Computed values

With r²SCAN, we obtain for La4InO3 (space group P6_3/mmc) a bulk modulus of 91 GPa. Calculations on Sr3Cu4Si4 (space group Immm) with r²SCAN yield a bulk modulus of 74 GPa. Calculations on YPd9Al2 (space group P4/mmm) with r²SCAN yield a bulk modulus of 163 GPa. With r²SCAN, we obtain for TaRu3 (space group P-6m2) a bulk modulus of 284 GPa. Calculations on M′-type NdTaO4 with r²SCAN yield a bulk modulus of 159 GPa. With r²SCAN, we obtain for Fe4Ga13 (space group C2/m) a bulk modulus of 87 GPa. Calculations on TlSrHfSbO6 (space group F-43m) with r²SCAN yield a bulk modulus of 177 GPa. Calculations on Sc2InYN4 (space group P4mm) with PET-OMAD-S+D3(BJ) (machine-learned potential) yield a bulk modulus of 192 GPa. Calculations on Sr2AlNbO6 (space group Fm-3m) with r²SCAN+rVV10 yield a bulk modulus of 189 GPa. With r²SCAN, we obtain for Cs2RuH8 (space group C2/c) a bulk modulus of 15 GPa. With PBEsol, we obtain for PdTl2Cl6 (space group Fm-3m) a bulk modulus of 20 GPa. With PET-OMat-S (machine-learned potential), we obtain for ScPt5As (space group P4/mmm) (on the lattice of YPt5As) a bulk modulus of 140 GPa. Calculations on Ba2CaYSe4 (space group P2/m) with r²SCAN+rVV10 yield a bulk modulus of 54 GPa. Calculations on HfCrMn (space group Imma) with r²SCAN yield a bulk modulus of 96 GPa. With MACE-MPA-0 (machine-learned potential), we obtain for ordered Au2Si0.5Ge0.5O3 (space group P1) (remark: doubtful: it relaxed to a cell whose proportions differ from the given one's by over 8%) a bulk modulus of 61 GPa. With AM05, we obtain for ordered KLi2Sb0.5As0.5 (space group Pmm2) a bulk modulus of 18 GPa. Calculations on ScTiNi2 (space group P4/mmm) with PET-OMat-S (machine-learned potential) yield a bulk modulus of 122 GPa. Calculations on rock-salt ScAs (space group Fm-3m) with r²SCAN+rVV10 yield a bulk modulus of 94 GPa. Calculations on Ba3TeSe2 (space group Immm) with r²SCAN+rVV10 yield a bulk modulus of 37 GPa. With PET-MAD-S 1.6 (machine-learned potential), we obtain for Hf2CSe (space group R-3m) a bulk modulus of 150 GPa. Calculations on Pt2CuLi (space group Fm-3m) with PET-MAD-S 1.6 (machine-learned potential) yield a bulk modulus of 161 GPa. With BLYP+D3(BJ), we obtain for Cs2Na2HgP2 (space group R-3m) a bulk modulus of 16 GPa. With r²SCAN, we obtain for Sc2Ti5O13 (space group C2/c) a bulk modulus of 199 GPa. Calculations on CeFe3B2 (space group Cmmm) with r²SCAN yield a bulk modulus of 159 GPa. With r²SCAN+rVV10, we obtain for alpha-Cs2CdI4 (space group P2_1/m) a bulk modulus of 10 GPa. Calculations on CuSn(PO4)2 (space group P21/m) with r²SCAN yield a bulk modulus of 37 GPa. With PBEsol, we obtain for Mg2LaZnP3 (space group P6_3/mmc) a bulk modulus of 68 GPa. Calculations on Y2HfAl9 (space group P4/mmm) with r²SCAN yield a bulk modulus of 91 GPa. With r²SCAN, we obtain for Ti3WC3N (space group Pm-3m) a bulk modulus of 309 GPa. Calculations on ordered Ba0.5Sr0.5Cu (space group P-6m2) with r²SCAN+rVV10 yield a bulk modulus of 22 GPa. With PET-MAD-S 1.6+D3(BJ) (machine-learned potential), we obtain for SrPdF6 (space group R-3m) a bulk modulus of 68 GPa. Calculations on YScZnGa (space group F-43m) with r²SCAN yield a bulk modulus of 76 GPa.